DFT results

Formula  Symmetry  Case  Theory  Remark  Result
Sn2Mg2Y  Cmcm, No. 63  -  r2SCAN  -  average Y Bader charge 1.51 e; average Mg Bader charge 0.83 e; average Sn Bader charge -1.57 e
In2AuAgO4  P-6m2, No. 187  O vacancy (VO), Wyckoff site 2h, x = 1/3, y = 2/3, z = 0.34, in equilibrium with the competing phases the host would decompose into  r²SCAN with HSE06 band edges  further charges may be stable  defect formation enthalpy with the Fermi energy at midgap 2.34 eV
ordered TiSi0.5Ge0.5  C2/m, No. 12  (100) in-plane biaxial strain of -0.5%  r2SCAN  -  DOS within ~0.2 eV of EF 0.517 states/eV per atom
VZrB4  Pbam, No. 55  -  r2SCAN  -  electric field gradient (EFG) Vzz at zirconium nuclei -4.35 ×10²¹ V/m²; EFG asymmetry (Zr) 0.09; absolute value of the nuclear quadrupole coupling constant of zirconium 18.5 MHz; position of the highest-frequency peak in the zirconium NQR spectrum 5.55 MHz; electric field gradient (EFG) Vzz at vanadium nuclei -3.06 ×10²¹ V/m²; EFG asymmetry (V) 0.50
ZrCrCuS4  P2, No. 3  -  r2SCAN  -  critical temperature for antiferromagnetic order 44 K; TMF 85 K; Weiss temperature 67 K; width of the magnon spectrum 22 meV; largest spin-wave velocity 2.6 km s⁻¹; minimum spin-wave velocity 0.83 km s⁻¹
CuAlTeS  Cc  -  r2SCAN  -  static εr 9.5
lanthanum oxybromide (LaOBr)  P4/nmm, No. 129  hole carriers  HSE06 + spin-orbit coupling  -  maximum power factor divided by relaxation time at 300 K 12 ×10¹⁰ W/(m K² s); maximum power factor divided by relaxation time at 600 K 32 ×10¹⁰ W/(m K² s); maximum power factor divided by relaxation time at 900 K 49 ×10¹⁰ W/(m K² s)
LaTeI  Pmmn, No. 59  -  r²SCAN+rVV10 shifted to the HSE06 gap  -  computed absorption edge offset above Eg 0.30 eV; direct absorption onset at α = 10 μm⁻¹ 3.02 eV; direct absorption coefficient at 589 nm 0.00 per μm; limiting efficiency of a 0.5-micrometre-thick solar cell based on the direct absorption spectrum 5.8 %
SnY4PSe2  P2/m, No. 10  -  r²SCAN+rVV10  -  occupied P 3p band centre relative to EF -3.22 eV; number of electrons in occupied 4p states per Se atom 4.7; occupied Se 4p band centre relative to EF -4.69 eV
VSr2S4  Pnn2, No. 34  -  r²SCAN+rVV10  -  electric field gradient (EFG) Vzz at vanadium nuclei 6.64 ×10²¹ V/m²; EFG asymmetry (V) 0.25; absolute value of the nuclear quadrupole coupling constant of vanadium 8.35 MHz; position of the highest-frequency peak in the vanadium NQR spectrum 1.78 MHz
ordered SbSI0.75Cl0.25  Cm, No. 8  -  r²SCAN+D3(BJ)  without LO-TO splitting  highest Γ-point phonon frequency 272 cm-1
PbCe2Si2S8  Cc  -  r2SCAN  -  number of electrons in occupied 3p states per Si atom 2.2; number of electrons in occupied 3p states per S atom 4.6; centre of gravity of the occupied S 3p states with respect to the top of the valence band -3.16 eV
SrSn5  Immm  -  r2SCAN  -  reflectance at 450 nm 72 %; reflectance at 550 nm 74 %; reflectance at 633 nm 76 %; reflectance at 650 nm 76 %
Pt5Mg3B  P-62m, No. 189  -  r2SCAN  -  crystallographic density Dx 13.40 g/cm³; cohesive energy Ec 5.13 eV/atom; electronic density of states at the Fermi level N(EF) 0.253 per eV per atom
okayamalite (Ca2SiB2O7)  -  Al dopant on a Si site (AlSi)  r²SCAN with HSE06 band edges  further charges may be stable  emission FWHM at 300 K for electron capture in charge state 0 0.84 eV
V2FeAg2RbO8  P-3, No. 147  evaluated at temperature T = 300 K  r²SCAN+U  -  lattice component of thermal conductivity (κl) 1.7 W/(m K); lattice thermal conductivity κl in the absence of isotopic disorder 1.7 W/(m K); lattice thermal conductivity of a polycrystal with 100 nm grains 1.4 W/(m K); lattice thermal diffusivity (D_lat) 0.71 mm²/s; constant-volume heat capacity 2.38 MJ/(m³ K); specific-heat-weighted anharmonic phonon linewidth in percent of frequency 4.6